Simulation summary

Formula & Space group & Method & Result \\
\hline
euclase (BeAlSiO$_4$(OH)) & - & optB88-vdW & conventional cell volume (36 atoms) 317.5 Å³; volume per atom 8.820 Å³ \\
Nb$_2$TeSe$_2$O$_{12}$ & C2 & HSE06+D3 & conventional cell volume (Z = 2) 474.3 Å³ \\